{"formula": "Ag2 Br8 Na1 Os1", "sg": "P2/m", "xc": "r2SCAN+rVV10", "nearest neighbours (Os–Br) [Å]": 2.48, "nearest neighbours (Ag–Br) [Å]": 2.67, "nearest neighbours (Na–Br) [Å]": 2.87}
{"formula": "Tl4PaU3O12", "sg": "Im-3m", "xc": "r2SCAN+U", "nearest neighbours (U–O) [Å]": 2.16, "nearest neighbours (Pa–O) [Å]": 2.18, "nearest neighbours (Tl–O) [Å]": 3.07}
{"formula": "Hf2 Ni1 Rh1", "sg": "P2₁/m", "xc": "r²SCAN", "nearest neighbours (Hf–Ni) [Å]": 2.64, "nearest neighbours (Hf–Rh) [Å]": 2.69}
{"formula": "Hf3 Ru4 Zr1", "sg": "Pmmm", "xc": "r²SCAN", "nearest neighbours (Hf–Ru) [Å]": 2.79, "nearest neighbours (Zr–Ru) [Å]": 2.80}
{"formula": "C₈H₂₀F₆N₄O₆PRh₂", "sg": "P1̄", "xc": "r2SCAN+rVV10", "nearest neighbours (H–O) [Å]": 0.97, "nearest neighbours (N–H) [Å]": 1.01, "nearest neighbours (H–C) [Å]": 1.09, "nearest neighbours (C–O) [Å]": 1.28, "nearest neighbours (P–F) [Å]": 1.61, "nearest neighbours (N–Rh) [Å]": 1.97}
{"formula": "O12 Pa1 Rb2 W3", "sg": "R3̄m", "xc": "r²SCAN", "nearest neighbours (W–O) [Å]": 1.91, "nearest neighbours (Pa–O) [Å]": 2.18, "nearest neighbours (Rb–O) [Å]": 3.16}
{"formula": "BaGaAl3", "sg": "I4mm", "xc": "r²SCAN", "nearest neighbours (Ga–Al) [Å]": 2.66, "nearest neighbours (Ba–Ga) [Å]": 3.46}
{"formula": "Al1 Hf3 O1", "sg": "Cmcm", "xc": "r²SCAN", "nearest neighbours (Hf–O) [Å]": 2.25, "nearest neighbours (Hf–Al) [Å]": 2.79}
{"formula": "La3 O11 Ta1 Ti2", "sg": "Pmc2₁", "xc": "r²SCAN", "nearest neighbours (Ti–O) [Å]": 1.78, "nearest neighbours (Ta–O) [Å]": 1.89, "nearest neighbours (La–O) [Å]": 2.39}
{"formula": "H2 O2 P1 Rb1", "sg": "Pnma", "xc": "r²SCAN", "nearest neighbours (H–P) [Å]": 1.42, "nearest neighbours (P–O) [Å]": 1.51, "nearest neighbours (Rb–O) [Å]": 2.86}
{"formula": "Ga3 Pt2 Sc3", "sg": "P6̄2m", "xc": "r²SCAN", "nearest neighbours (Sc–Pt) [Å]": 2.72, "nearest neighbours (Pt–Ga) [Å]": 2.79}
{"formula": "Ge2 Ir2 Th1", "sg": "P4/nmm", "xc": "r²SCAN", "nearest neighbours (Ir–Ge) [Å]": 2.44, "nearest neighbours (Th–Ir) [Å]": 3.24}
{"formula": "As1 Au1 Sn2", "sg": "R3̄m", "xc": "r²SCAN", "nearest neighbours (Au–Sn) [Å]": 2.86, "nearest neighbours (Sn–As) [Å]": 2.86}
{"formula": "C1 Ge3 Lu5", "sg": "P6₃/mcm", "xc": "r²SCAN", "nearest neighbours (Lu–C) [Å]": 2.40, "nearest neighbours (Lu–Ge) [Å]": 2.92}
{"formula": "Ce2 Pd9 Sb3", "sg": "Cmcm", "xc": "r²SCAN", "nearest neighbours (Pd–Sb) [Å]": 2.61, "nearest neighbours (Ce–Pd) [Å]": 3.07}
{"formula": "La5YN6", "sg": "C2/m", "xc": "r²SCAN", "nearest neighbours (Y–N) [Å]": 2.53, "nearest neighbours (La–N) [Å]": 2.58}